DFT results

NaLaTe2 (space group #166) by DFT-r2SCAN -> volume 34.9 Å³/atom